crystal & space group & method & remark & result \\
\hline
Co3Ni2Ag3 & Cmmm & DFT (LDA) & - & cell volume V (16 atoms) 197.3 Å³ \\
K2SnF6 & P-31m & r2SCAN+D3(BJ)-ATM & - & volume of the conventional unit cell 157.5 Å³; number of atoms in the cell 9 \\
K2Li2GeS4 & P2/c & hybrid DFT (HSE06) & - & unit cell volume 416.3 Å³; number of atoms in the cell 18 \\
GeSe & Cmcm & vdW-DF-C09 & - & unit-cell volume 207.4 Å³; number of formula units Z 4; volume per atom 25.92 Å³ \\
In3Al2As2Sb3 & R3m & PBE+D3 & - & unit-cell volume (hexagonal axes) 924.3 Å³; number of formula units Z 3; volume per atom 30.81 Å³ \\
MnCu5Al & P4/mmm & DFT (r2SCAN) & not the ground state & unit cell volume 94.29 Å³; number of formula units Z 1 \\
BaAu6In4 & P-6 & DFT (r2SCAN) & - & unit cell volume 246.7 Å³; number of atoms in the cell 11 \\
NaSbN2 & R-3m & PET-OMat-S+D3(BJ) (machine-learned potential) & - & unit cell volume (hexagonal axes) 148.3 Å³; number of formula units Z 3; volume per atom 12.36 Å³ \\
YMoN3 & C2/c & DFT (r2SCAN) & - & conventional cell volume 596.0 Å³; number of atoms in the cell 40 \\
CaZn(CO3)2 & R32 & DFT (r2SCAN) & - & volume of the conventional unit cell (hexagonal axes) 327.3 Å³; number of atoms in the cell 30; volume per atom 10.91 Å³ \\
SnF4 & I4/mmm & r2SCAN+rVV10 & - & unit cell volume (10 atoms) 126.6 Å³ \\
Pt5Zn & P4/mmm & hybrid DFT (HSE06) & - & cell volume 89.10 Å³; number of formula units Z 1 \\
NaAc2OsSe6 & Fm-3m & BEEF-vdW & - & unit cell volume (Z = 4) 1053 Å³ \\
In2HfGeO7 & Cm & DFT-PBEsol & - & cell volume V (Z = 2) 308.5 Å³ \\
Hg2ZnO2 & C2 & DFT (r2SCAN) & - & unit cell volume 166.7 Å³; number of formula units Z 2 \\
BaLaInO4 & P21/c & DFT (r2SCAN) & - & volume of the conventional unit cell 456.7 Å³; number of formula units Z 4 \\